r²SCAN predicts that orthorhombic Ge$_2$O$_5$Sr (No. 64) (600 K) has a median group velocity v$_g$ of the heat carriers in the direction of maximum thermal conductivity of 2.4 km/s and a median phonon lifetime (heat-carrying modes, κ$_{max}$ direction) of 0.63 ps.

r²SCAN predicts that BaTi4S8 (R-3m) (remark: metallic, and in good metals electrons carry most of the heat) has a B/G of 1.56, a speed of sound (longitudinal) of 5.03 km/s, a sound velocity v$_T$ (shear mode) of 2.96 km/s, a Debye sound velocity v$_D$ of 3.28 km/s, a Debye characteristic temperature of 338 K and a κ$_{min}$ of 0.73 W/(m·K).

r²SCAN gives tetragonal AlGePr (No. 109) (remark: 4f levels left out) a calculated energy gap of 0.00 eV.

r²SCAN gives monoclinic AsIr$_2$SbSe$_2$ (No. 4) a mean electronic dielectric constant ε$_∞$ of 15.78 and a long-wavelength index of refraction (isotropic average) of 3.972.

HSE gives monoclinic As$_4$Ba$_3$Ga$_2$ (No. 12) a calculated minimum direct band gap of 0.26 eV, a calculated E$_g$^SOC of 0.20 eV and a calculated minimum direct band gap with spin-orbit coupling of 0.25 eV.

r2SCAN+rVV10 gives monoclinic Ba$_4$Pt (No. 10) a C$_{11}$ of 22.7 GPa, a C$_{12}$ of 6.9 GPa, a C$_{13}$ of 3.0 GPa, a C$_{22}$ of 28.1 GPa, a C$_{23}$ of 9.3 GPa and a C$_{33}$ of 19.6 GPa.

r²SCAN predicts that the (11-20) surface plane of trigonal B$_3$GaN$_3$P (No. 156) (7.2 Å slab) has an E$_{vac}$ − E$_{CBM}$ of 3.83 eV.

r²SCAN gives Cu2CdSiTe2S2 (C2) a Fröhlich coupling constant α for electrons of 0.246, a polaron binding energy for electrons of 6.6 meV, an electron polaron mass of 0.16 m_0, a hole–LO-phonon Fröhlich coupling α$_h$ of 0.445, a binding energy of the hole polaron of 12 meV and a hole polaron effective mass of 0.38 m_0.

r2SCAN+U gives cupromolybdite (Cu$_3$Mo$_2$O$_9$) an asymptotic Curie temperature of -23 K.

r2SCAN+rVV10 gives rhombohedral BaInPdSr (No. 160) a formation energy from the elements of -0.49 eV/atom.

r2SCAN+rVV10 and r2SCAN gives tetragonal In$_2$Se$_4$Te (No. 87) a frequency of the most intense Raman mode of 132 1/cm, an integrated intensity of the strongest Raman line as a percentage of the total of 45, a Raman efficiency of the strongest peak of 9400 ×10⁻⁹ per cm per sr, a Raman scattering efficiency integrated over the whole spectrum of 21000 ×10⁻⁹ per cm per sr and an average electronic permittivity ε$_{el}$ of 9.05.

r2SCAN+rVV10 predicts that monoclinic Cl$_6$Rb$_3$Tl (No. 14) has a density of states effective mass for electrons of 0.98 m_0, an effective density of states at the conduction band edge at 300 K of 2.4e+19 cm⁻³, a splitting between the lowest and second-lowest conduction bands of 0.22 eV, a hole effective mass of 4.3 m_0, a m$_h$* (DOS) of 6.7 m_0 and a N$_v$ at 300 K of 4.4e+20 cm⁻³.

r²SCAN gives tetragonal AgMgO$_4$P (No. 82) a frequency of the most intense Raman mode of 975 1/cm, an integrated intensity of the strongest Raman line as a percentage of the total of 39, a Raman efficiency of the strongest peak of 46 ×10⁻⁹ per cm per sr, a Raman scattering efficiency integrated over the whole spectrum of 120 ×10⁻⁹ per cm per sr and an average electronic permittivity ε$_{el}$ of 2.64.

r²SCAN predicts that cubic Ge$_{13}$Ru$_4$Tm$_3$ (No. 223) has a formation energy from the elements of -0.41 eV/atom.

r²SCAN gives orthorhombic Ag$_3$AuBa$_2$ (No. 69) a width of the photon-energy range with hyperbolic dispersion of 0.00 eV and a ⟨ε$_2$^inter⟩ (800–2500 nm) of 19.

r2SCAN with HSE06 band edges predicts that Ho$_{Ca}$ in orthorhombic Ca$_3$OSi (No. 74) (4e site at (0, 0.25, 0.04), most favorable growth conditions for the defect) (remark: further charges may be stable) has a formation energy for E$_F$ in the middle of the band gap of 0.17 eV.